Task: estimate the r²SCAN result for Ca1 P3 in C2/m, No. 12.
Answer: energy above the ground-state hull 0.0 meV per atom, atomization energy per atom 3.81 eV per atom, total density of states (TDOS) at EF 0.013 per eV per atom, Sommerfeld constant without mass enhancement 0.12 mJ/(mol K²) and volumetric mass density 2.72 g/cm³

Q: What does r²SCAN give for Ti2 Zn1 in Cmcm, No. 63?
A: The energy above the ground-state hull is 31 meV per atom, the atomization energy per atom is 3.76 eV per atom, the total density of states (TDOS) at EF is 0.65 per eV per atom, the Sommerfeld constant without mass enhancement is 4.59 mJ/(mol K²) and the volumetric mass density is 5.56 g/cm³.

Q: What does r²SCAN give for Ba2 H6 Mg1 in P-3m1, No. 164?
A: The vibrational entropy S_vib at T = 50 K is 18.0 J/(mol K), the vibrational entropy S_vib at T = 100 K is 48.6 J/(mol K), the vibrational entropy S_vib at T = 200 K is 97.2 J/(mol K), the vibrational entropy S_vib at T = 298 K is 138.6 J/(mol K), the vibrational entropy S_vib at T = 600 K is 245.7 J/(mol K) and the vibrational entropy S_vib at T = 1000 K is 346.5 J/(mol K).

Q: What does r²SCAN give for Mn4 V5 W1 in P4/mmm, No. 123?
A: The energy above the ground-state hull is 18 meV per atom, the atomization energy per atom is 4.60 eV per atom, the total density of states (TDOS) at EF is 0.45 per eV per atom, the Sommerfeld constant without mass enhancement is 10.7 mJ/(mol K²), the volumetric mass density is 8.10 g/cm³ and the formation energy with SOC is -0.175 eV per atom.

Q: What does PBEsol+DMFT give for the (100) surface of LaRuFeP2 in I-4m2 (5.9 Å film)?
A: The electronic specific heat coefficient is 14.160 mJ/(mol K²).

Q: What does r2SCAN+rVV10 give for As1 Ba1 N1 in C2/m, No. 12?
A: The energy above the ground-state hull is 87 meV per atom, the atomization energy per atom is 4.18 eV per atom, the total density of states (TDOS) at EF is 0.49 per eV per atom, the Sommerfeld constant without mass enhancement is 3.45 mJ/(mol K²) and the volumetric mass density is 4.57 g/cm³.

Q: What does PBEsol+DMFT give for Ir4 Ni1 Si2 in R-3m, No. 166 (+3% isotropic strain within the (0001) plane)?
A: The electronic specific heat coefficient is 12.306 mJ/(mol K²).

Q: What does r²SCAN give for Ca2 In4 La1 Sr1 in R-3m, No. 166?
A: The energy above the ground-state hull is 14 meV per atom, the atomization energy per atom is 3.02 eV per atom, the total density of states (TDOS) at EF is 0.57 per eV per atom, the Sommerfeld constant without mass enhancement is 10.80 mJ/(mol K²) and the volumetric mass density is 5.25 g/cm³.

Q: What does r²SCAN give for Ga1 Mn1 Zn2 in P4/mmm, No. 123?
A: The energy above the ground-state hull is 0.0 meV per atom, the atomization energy per atom is 2.38 eV per atom, the total density of states (TDOS) at EF is 0.31 per eV per atom, the Sommerfeld constant without mass enhancement is 2.88 mJ/(mol K²) and the volumetric mass density is 7.59 g/cm³.

Q: What does r²SCAN give for AlCrRhO6 in P42nm?
A: The constant-volume heat capacity (Cv, 50 K) is 8.1 J/(mol K), the constant-volume heat capacity (Cv, 100 K) is 41.4 J/(mol K), the constant-volume heat capacity (Cv, 200 K) is 113.4 J/(mol K), the constant-volume heat capacity (Cv, 298 K) is 157.5 J/(mol K), the constant-volume heat capacity (Cv, 600 K) is 203.4 J/(mol K) and the constant-volume heat capacity (Cv, 1000 K) is 216.9 J/(mol K).

Q: What does r²SCAN give for Au6 In1 Mg1 in I4/mmm, No. 139?
A: The energy above the ground-state hull is 38 meV per atom, the atomization energy per atom is 3.32 eV per atom, the total density of states (TDOS) at EF is 0.33 per eV per atom, the Sommerfeld constant without mass enhancement is 6.24 mJ/(mol K²), the volumetric mass density is 15.09 g/cm³ and the formation energy with SOC is -0.241 eV per atom.

Q: What does r2SCAN+U+rVV10 give for Cl3 Fe1 in P312, No. 149?
A: The vibrational entropy S_vib at T = 50 K is 13.6 J/(mol K), the vibrational entropy S_vib at T = 100 K is 41.6 J/(mol K), the vibrational entropy S_vib at T = 200 K is 91.6 J/(mol K), the vibrational entropy S_vib at T = 298 K is 127.2 J/(mol K), the vibrational entropy S_vib at T = 600 K is 194.0 J/(mol K) and the vibrational entropy S_vib at T = 1000 K is 244.4 J/(mol K).
In the lab, Cl3 Fe1 (R-3) shows a standard entropy of 142.3 J/(mol K) (298.15 K).

Q: What does PBEsol+DMFT give for O1 Sb2 Ti1 Zr1 in C2/m, No. 12?
A: The electronic specific heat coefficient is 7.545 mJ/(mol K²).

Q: What does r²SCAN give for Ti5NiZn4 in P4/mmm?
A: The energy above the ground-state hull is 28 meV per atom, the atomization energy per atom is 3.66 eV per atom, the total density of states (TDOS) at EF is 0.69 per eV per atom, the Sommerfeld constant without mass enhancement is 16.2 mJ/(mol K²) and the volumetric mass density is 6.21 g/cm³.

Q: What does r²SCAN give for Ca2 Si3 in Cmcm, No. 63?
A: The energy above the ground-state hull is 42 meV per atom, the atomization energy per atom is 4.10 eV per atom, the total density of states (TDOS) at EF is 0.42 per eV per atom, the Sommerfeld constant without mass enhancement is 4.90 mJ/(mol K²) and the volumetric mass density is 2.51 g/cm³.

Task: estimate the PBEsol+DMFT result for Ti2Ag3 in Cmcm.
Answer: electronic specific heat coefficient 27.430 mJ/(mol K²)

Q: What does r²SCAN give for Ga4 Ru5 Ti1 in P4/mmm, No. 123?
A: The energy above the ground-state hull is 40 meV per atom, the atomization energy per atom is 5.21 eV per atom, the total density of states (TDOS) at EF is 0.72 per eV per atom, the Sommerfeld constant without mass enhancement is 16.9 mJ/(mol K²) and the volumetric mass density is 10.11 g/cm³.

Task: estimate the PBEsol+DMFT result for Co1 Ni1 Pt2 in P2/m, No. 10 (biaxially strained by +2.4% in the (001) plane, cell otherwise fixed).
Answer: electronic specific heat coefficient 159.76 mJ/(mol K²)

Q: What does PBEsol+DMFT give for Fe2B in I4/mcm?
A: The electronic specific heat coefficient is 35.43 mJ/(mol K²).
When it is measured, the Sommerfeld coefficient is 10.641 mJ/(mol K²).

Task: estimate the r²SCAN result for Ga4 In1 Mg3 in Pmma, No. 51.
Answer: energy above the ground-state hull 103 meV per atom, atomization energy per atom 2.41 eV per atom, total density of states (TDOS) at EF 0.38 per eV per atom, Sommerfeld constant without mass enhancement 7.04 mJ/(mol K²) and volumetric mass density 4.98 g/cm³

Task: estimate the r²SCAN result for Cu2 Ge1 La1 Si1 Y1 in P3m1, No. 156.
Answer: energy above the ground-state hull 7 meV per atom, atomization energy per atom 4.80 eV per atom, total density of states (TDOS) at EF 0.27 per eV per atom, Sommerfeld constant without mass enhancement 3.78 mJ/(mol K²) and volumetric mass density 6.23 g/cm³

Q: What does r²SCAN give for Pa2OsSi2 in Immm?
A: The energy above the ground-state hull is 0.0 meV per atom, the atomization energy per atom is 6.70 eV per atom, the total density of states (TDOS) at EF is 1.03 per eV per atom, the Sommerfeld constant without mass enhancement is 12.15 mJ/(mol K²), the volumetric mass density is 12.5 g/cm³ and the formation energy with SOC is -0.698 eV per atom.

Task: estimate the r2SCAN+rVV10 result for amorphous (GeO2)0.4(ZrO2)0.4(HfO2)0.2 (remark: a learned potential made the glass).
Answer: vibrational entropy at 300 K 2.27 k_B per atom and zero-point energy (ZPE) 72.5 meV per atom

Q: What does PBEsol give for B1 Cu1 Hg2 S4 in I-4, No. 82?
A: The lowest ω_opt(Γ) (< 0 if imaginary) is 34.51 1/cm, the linear CTE α_avg (300 K) is 7.566 ×10⁻⁶ K⁻¹, the macroscopic Grüneisen parameter at 300 K is 0.995, the constant-pressure heat capacity (Cp) at 300 K is 174.16 J/(mol K) and the absolute entropy at 298.15 K is 257.20 J/(mol K).